Simulation summary

Task: estimate the DFT-r2SCAN result for ordered Ga0.5Al0.5As0.5P0.5 (space group R3m, no. 160) (absolute temperature 300 K).
Answer: wavenumber below which modes carry 50% of the heat in a polycrystal with 100 nm grains 95 cm-1 and wavenumber below which modes carry 90% of the heat in a polycrystal with 100 nm grains 166 cm-1

Task: estimate the r2SCAN+U result for MnSnO4 (space group Cmmm) (at 600 K).
Answer: wavenumber below which modes carry 50% of the heat in a polycrystal with 100 nm grains 147 cm-1 and wavenumber below which modes carry 90% of the heat in a polycrystal with 100 nm grains 356 cm-1

Task: estimate the DFT-r2SCAN result for Al2B2F2O6Sn (space group I4_1/amd, no. 141) (absolute temperature 300 K).
Answer: wavenumber below which modes carry 50% of the heat in a polycrystal with 100 nm grains 76 cm-1 and wavenumber below which modes carry 90% of the heat in a polycrystal with 100 nm grains 286 cm-1

Q: What does DFT-r2SCAN give for CaFeOSe (space group Cmc21) (at 300 K)?
A: The wavenumber below which modes carry 50% of the heat in a polycrystal with 100 nm grains is 64 cm-1 and the wavenumber below which modes carry 90% of the heat in a polycrystal with 100 nm grains is 160 cm-1.

Q: What does DFT-r2SCAN give for Al2O11Se4 (space group Pc, no. 7) (absolute temperature 300 K)?
A: The wavenumber below which modes carry 50% of the heat in a polycrystal with 100 nm grains is 54 cm-1 and the wavenumber below which modes carry 90% of the heat in a polycrystal with 100 nm grains is 204 cm-1.

Q: What does r2SCAN+rVV10 give for As2Ba2Mg2O (space group P6_3/mmc, no. 194) (absolute temperature 300 K)?
A: The wavenumber below which modes carry 50% of the heat in a polycrystal with 100 nm grains is 66 cm-1 and the wavenumber below which modes carry 90% of the heat in a polycrystal with 100 nm grains is 133 cm-1.

Task: estimate the r2SCAN+U result for AuCrF6 (space group R-3, no. 148) (absolute temperature 300 K).
Answer: wavenumber below which modes carry 50% of the heat in a polycrystal with 100 nm grains 58 cm-1 and wavenumber below which modes carry 90% of the heat in a polycrystal with 100 nm grains 127 cm-1

Task: estimate the DFT-r2SCAN result for BaO4Tb2 (space group Pnma, no. 62) (absolute temperature 300 K).
Answer: wavenumber below which modes carry 50% of the heat in a polycrystal with 100 nm grains 76 cm-1 and wavenumber below which modes carry 90% of the heat in a polycrystal with 100 nm grains 146 cm-1

Q: What does DFT-r2SCAN give for F10FrY3 (space group Fm-3m, no. 225) (absolute temperature 300 K)?
A: The wavenumber below which modes carry 50% of the heat in a polycrystal with 100 nm grains is 54 cm-1 and the wavenumber below which modes carry 90% of the heat in a polycrystal with 100 nm grains is 201 cm-1.

Q: What does DFT-r2SCAN give for NbCoSn (space group F-43m) (at 300 K)?
A: The wavenumber below which modes carry 50% of the heat in a polycrystal with 100 nm grains is 115 cm-1 and the wavenumber below which modes carry 90% of the heat in a polycrystal with 100 nm grains is 204 cm-1.

Q: What does DFT-r2SCAN give for Ca5S6Sr (space group C2/m, no. 12) (absolute temperature 600 K)?
A: The wavenumber below which modes carry 50% of the heat in a polycrystal with 100 nm grains is 93 cm-1 and the wavenumber below which modes carry 90% of the heat in a polycrystal with 100 nm grains is 191 cm-1.

Task: estimate the r2SCAN+rVV10 result for TeSe5 (space group C2) (at 600 K).
Answer: wavenumber below which modes carry 50% of the heat in a polycrystal with 100 nm grains 36 cm-1 and wavenumber below which modes carry 90% of the heat in a polycrystal with 100 nm grains 92 cm-1

Task: estimate the DFT-r2SCAN result for hexagonal diamond silicon (absolute temperature 600 K).
Answer: wavenumber below which modes carry 50% of the heat in a polycrystal with 100 nm grains 163 cm-1 and wavenumber below which modes carry 90% of the heat in a polycrystal with 100 nm grains 336 cm-1

Task: estimate the DFT-r2SCAN result for Pd3Sb4Zr3 (space group I-43d, no. 220) (absolute temperature 600 K).
Answer: wavenumber below which modes carry 50% of the heat in a polycrystal with 100 nm grains 46 cm-1 and wavenumber below which modes carry 90% of the heat in a polycrystal with 100 nm grains 133 cm-1

Q: What does DFT-r2SCAN give for Cs2U2O7 (space group C2/m) (at 300 K)?
A: The wavenumber below which modes carry 50% of the heat in a polycrystal with 100 nm grains is 108 cm-1 and the wavenumber below which modes carry 90% of the heat in a polycrystal with 100 nm grains is 538 cm-1.

Q: What does r2SCAN+U give for FeO24P6Ti4 (space group P-1, no. 2) (absolute temperature 600 K)?
A: The wavenumber below which modes carry 50% of the heat in a polycrystal with 100 nm grains is 76 cm-1 and the wavenumber below which modes carry 90% of the heat in a polycrystal with 100 nm grains is 409 cm-1.